Formula & Symmetry & Theory & Result \\
\hline
Ni₂MnGe & I4/mmm & DFT-r2SCAN & cell volume V 96.48 Å³; number of formula units Z 2 \\
Fe₃AlC & R-3m & DFT-r2SCAN & unit cell volume (hexagonal axes, 15 atoms) 166.2 Å³ \\
InAl₇P₂As₆ & Pm & DFT-PBEsol & conventional cell volume 365.9 Å³; number of formula units Z 1; volume per atom 22.87 Å³ \\
Na4Pb3O8 & R-3m & DFT-r2SCAN & conventional cell volume (hexagonal axes) 616.5 Å³; number of atoms in the cell 45; volume per atom 13.70 Å³ \\
rock-salt InN & Fm-3m & DFT-r2SCAN & volume of the conventional unit cell 101.4 Å³; number of atoms in the cell 8; volume per atom 12.68 Å³ \\
Ge₄SbTe₃ & R-3m & r²SCAN+rVV10 & unit cell volume (hexagonal axes) 1326 Å³; number of atoms in the cell 48 \\
Ba₂TiTaO₆ & Fm-3m & DFT-PBEsol & unit cell volume (Z = 4) 522.7 Å³ \\
MoWCl₆Br₂ & Imm2 & rVV10 & conventional cell volume (20 atoms) 489.5 Å³ \\
Ba & Im-3m & DFT-PBEsol & volume of the unit cell 116.1 Å³; number of atoms in the cell 2 \\
SrTaNO₂ & P4mm & DFT-r2SCAN & unit cell volume 67.45 Å³; number of formula units Z 1 \\
cotunnite HfO2 & Pnma & DFT-r2SCAN & unit cell volume (Z = 4) 118.9 Å³ \\
La2RhC & Immm & DFT-r2SCAN & unit cell volume 214.6 Å³; number of atoms in the cell 8; volume per atom 26.82 Å³ \\